Formula  Symmetry  Case  Functional  Remark  Result
cubic SiBr4 (silicon tetrabromide)  I-43m  -  HSE06+BSE  -  binding energy of the lowest zero-momentum exciton 2.389 eV; first bright exciton energy EX 4.086 eV; strong-absorption onset (α = 10 μm⁻¹) 4.006 eV; R at 589 nm 7.232 %; real part of the complex refractive index at 589 nm 1.736
trigonal Pt3TiTe8  P-3m1  Sb-for-Pt substitution (Sb_Pt) (site 1 of 2), 1 out of 12  optB88-vdW  doubtful: it includes the strain energy of another functional's geometry  ΔE_sub 1.13 eV
orthorhombic GdPS  Pnma  -  r2SCAN  -  average phonon frequency ⟨ω⟩ 209 cm⁻¹; θD (from mean phonon frequency) 402 K; max. phononic bandgap width 50 cm⁻¹; vibrational energy at 0 K 38.9 meV/atom; specific isochoric heat capacity cv at T = 298 K 0.308 J g⁻¹ K⁻¹
TaNi14Ga  P4/mmm  -  r2SCAN  -  formation energy from the elements -0.11 eV/atom
monoclinic PuZn3Cs2F12  C2/m  -  r2SCAN+U  -  electric field gradient Vzz at Cs -0.42 ×10²¹ V/m²; asymmetry parameter of the electric field gradient at Cs 0.93; Cs NQCC (absolute value) 0.035 MHz; highest zero-field quadrupole resonance frequency of the Cs nuclei 0.007 MHz
monoclinic ZrMgK2S4  P2/m  -  GW (G0W0 from HSE06)  -  calculated Eg (direct) 2.904 eV
monoclinic LiNiO2 (lithium nickel oxide)  P2_1/c  -  r2SCAN+U  -  E(VB) − E(VB−1) in the spin channel of the valence-band maximum 0.01 eV
trigonal InGe2SbTe5  P3m1  -  r2SCAN+rVV10  -  ε2 at 3 eV excluding the intraband (Drude) term 23; ε2 at 5 eV excluding the intraband (Drude) term 4.7